## IrZn2 (Pnma)
r2SCAN meta-GGA results
real part of the dielectric constant at a wavelength of 633 nm: 6.6
absorptive part ε2 of the complex permittivity for 633 nm light: 21

## MnNi6As (#123)
r2SCAN meta-GGA results
real part of the dielectric constant at a wavelength of 633 nm: -5.7
absorptive part ε2 of the complex permittivity for 633 nm light: 30